First-principles data

hybrid DFT (HSE06) gives TlSr5Zn12O18 (Pm) a total magnetic moment per atom of 0.0 μ_B/atom.

DFT (r2SCAN) gives orthorhombic LaScNi10 (Pmmm, orthorhombic) a mean net atomic charge of La from Bader analysis of 1.44 e, a mean net atomic charge of Sc from Bader analysis of 1.68 e and a mean net atomic charge of Ni from Bader analysis of -0.31 e.